r2SCAN+rVV10 run on orthorhombic Bi1 In1 Se5 Sn2 (space group Cmc2₁, orthorhombic) finished: mean atoms-in-molecules (AIM) basin volume for Bi = 23.3 Å³, mean atoms-in-molecules (AIM) basin volume for In = 19.6 Å³, mean atoms-in-molecules (AIM) basin volume for Sn = 26.0 Å³, mean atoms-in-molecules (AIM) basin volume for Se = 31.3 Å³
r2SCAN+U run on RbCe2Br7 (space group Cmmm) finished: mean atoms-in-molecules (AIM) basin volume for Rb = 33.6 Å³, mean atoms-in-molecules (AIM) basin volume for Ce = 20.6 Å³, mean atoms-in-molecules (AIM) basin volume for Br = 41.3 Å³
DFT-r2SCAN run on cubic Cu1 Mn1 Pd2 (space group Fm3̄m, cubic) finished: mean atoms-in-molecules (AIM) basin volume for Mn = 10.7 Å³, mean atoms-in-molecules (AIM) basin volume for Pd = 16.9 Å³, mean atoms-in-molecules (AIM) basin volume for Cu = 11.6 Å³
DFT-r2SCAN run on monoclinic Cu2 La1 Sn2 (space group C2/m, monoclinic) finished: mean atoms-in-molecules (AIM) basin volume for La = 23.6 Å³, mean atoms-in-molecules (AIM) basin volume for Cu = 16.2 Å³, mean atoms-in-molecules (AIM) basin volume for Sn = 26.0 Å³
DFT-r2SCAN run on cubic Mg1 Pd1 Ti1 Zn1 (space group F4̄3m, cubic) finished: mean atoms-in-molecules (AIM) basin volume for Mg = 5.4 Å³, mean atoms-in-molecules (AIM) basin volume for Ti = 11.3 Å³, mean atoms-in-molecules (AIM) basin volume for Pd = 26.1 Å³, mean atoms-in-molecules (AIM) basin volume for Zn = 19.7 Å³
DFT-r2SCAN run on monoclinic Ag1 Ca4 Pd2 (space group Cm, monoclinic) finished: mean atoms-in-molecules (AIM) basin volume for Ca = 17.4 Å³, mean atoms-in-molecules (AIM) basin volume for Pd = 40.0 Å³, mean atoms-in-molecules (AIM) basin volume for Ag = 42.4 Å³
r2SCAN+rVV10 run on RbPrSe2 (space group R-3m) finished: mean atoms-in-molecules (AIM) basin volume for Rb = 28.7 Å³, mean atoms-in-molecules (AIM) basin volume for Pr = 21.0 Å³, mean atoms-in-molecules (AIM) basin volume for Se = 40.6 Å³
DFT-r2SCAN run on Ni2Cu2AuZn2 (space group C2/m) finished: mean atoms-in-molecules (AIM) basin volume for Ni = 11.6 Å³, mean atoms-in-molecules (AIM) basin volume for Cu = 11.9 Å³, mean atoms-in-molecules (AIM) basin volume for Au = 17.9 Å³, mean atoms-in-molecules (AIM) basin volume for Zn = 11.4 Å³
DFT-r2SCAN run on rhombohedral Gd1 La3 O14 Zr4 (space group R3̄m, rhombohedral) finished: mean atoms-in-molecules (AIM) basin volume for La = 18.1 Å³, mean atoms-in-molecules (AIM) basin volume for Gd = 15.0 Å³, mean atoms-in-molecules (AIM) basin volume for Zr = 10.1 Å³, mean atoms-in-molecules (AIM) basin volume for O = 14.4 Å³
DFT-r2SCAN run on MnP-type PdSi (space group Pnma) finished: mean atoms-in-molecules (AIM) basin volume for Pd = 16.8 Å³, mean atoms-in-molecules (AIM) basin volume for Si = 12.7 Å³
DFT-r2SCAN run on C-type RhP3O9 (space group Cc) finished: mean atoms-in-molecules (AIM) basin volume for Rh = 11.7 Å³, mean atoms-in-molecules (AIM) basin volume for P = 2.8 Å³, mean atoms-in-molecules (AIM) basin volume for O = 14.9 Å³
r2SCAN+rVV10 run on In2Sn3Br8 (space group C2/m) finished: mean atoms-in-molecules (AIM) basin volume for In = 31.1 Å³, mean atoms-in-molecules (AIM) basin volume for Sn = 24.0 Å³, mean atoms-in-molecules (AIM) basin volume for Br = 39.2 Å³
r2SCAN+U run on monoclinic Cr2 F8 Mn1 Zn1 (space group C2/m, monoclinic) finished: mean atoms-in-molecules (AIM) basin volume for Zn = 8.8 Å³, mean atoms-in-molecules (AIM) basin volume for Mn = 10.3 Å³, mean atoms-in-molecules (AIM) basin volume for Cr = 10.7 Å³, mean atoms-in-molecules (AIM) basin volume for F = 13.9 Å³
DFT-r2SCAN run on Sc3Zn8 (space group Immm) finished: mean atoms-in-molecules (AIM) basin volume for Sc = 11.9 Å³, mean atoms-in-molecules (AIM) basin volume for Zn = 18.3 Å³
DFT-r2SCAN run on Ni4Zn3 (space group R-3) finished: mean atoms-in-molecules (AIM) basin volume for Ni = 11.7 Å³, mean atoms-in-molecules (AIM) basin volume for Zn = 10.9 Å³
DFT-r2SCAN run on hexagonal NbSi₂ finished: mean atoms-in-molecules (AIM) basin volume for Nb = 13.7 Å³, mean atoms-in-molecules (AIM) basin volume for Si = 15.0 Å³
DFT-r2SCAN run on monoclinic Bi1 Br1 Mg1 S2 (space group C2/m, monoclinic) finished: mean atoms-in-molecules (AIM) basin volume for Bi = 23.2 Å³, mean atoms-in-molecules (AIM) basin volume for Mg = 5.9 Å³, mean atoms-in-molecules (AIM) basin volume for S = 28.4 Å³, mean atoms-in-molecules (AIM) basin volume for Br = 34.6 Å³
r2SCAN+rVV10 run on monoclinic Cs1 Pa1 Se2 (space group P2₁/m, monoclinic) finished: mean atoms-in-molecules (AIM) basin volume for Cs = 36.0 Å³, mean atoms-in-molecules (AIM) basin volume for Pa = 23.3 Å³, mean atoms-in-molecules (AIM) basin volume for Se = 34.6 Å³
r2SCAN+U run on tetragonal Ba2 Cu1 O6 Pu1 (space group I4/m, tetragonal) finished: mean atoms-in-molecules (AIM) basin volume for Ba = 22.4 Å³, mean atoms-in-molecules (AIM) basin volume for Cu = 9.0 Å³, mean atoms-in-molecules (AIM) basin volume for Pu = 13.3 Å³, mean atoms-in-molecules (AIM) basin volume for O = 13.0 Å³
DFT-r2SCAN run on orthorhombic Mn1 Rh6 Sc5 (space group Immm, orthorhombic) finished: mean atoms-in-molecules (AIM) basin volume for Sc = 9.9 Å³, mean atoms-in-molecules (AIM) basin volume for Mn = 12.3 Å³, mean atoms-in-molecules (AIM) basin volume for Rh = 21.9 Å³
DFT-r2SCAN run on Pt3Si (space group C2/m) finished: mean atoms-in-molecules (AIM) basin volume for Pt = 17.4 Å³, mean atoms-in-molecules (AIM) basin volume for Si = 7.5 Å³
DFT-r2SCAN run on orthorhombic Ag1 Ga1 Zn3 (space group Cmcm, orthorhombic) finished: mean atoms-in-molecules (AIM) basin volume for Ag = 18.7 Å³, mean atoms-in-molecules (AIM) basin volume for Zn = 14.3 Å³, mean atoms-in-molecules (AIM) basin volume for Ga = 16.7 Å³
r2SCAN+rVV10 run on monoclinic C₁₉H₁₆N₄O (space group Cc, monoclinic) finished: mean atoms-in-molecules (AIM) basin volume for C = 10.6 Å³, mean atoms-in-molecules (AIM) basin volume for H = 5.9 Å³, mean atoms-in-molecules (AIM) basin volume for O = 16.7 Å³, mean atoms-in-molecules (AIM) basin volume for N = 14.2 Å³
DFT-r2SCAN run on orthorhombic Ga3 Nb12 Pd1 (space group Pmmm, orthorhombic) finished: mean atoms-in-molecules (AIM) basin volume for Nb = 16.8 Å³, mean atoms-in-molecules (AIM) basin volume for Pd = 20.2 Å³, mean atoms-in-molecules (AIM) basin volume for Ga = 17.7 Å³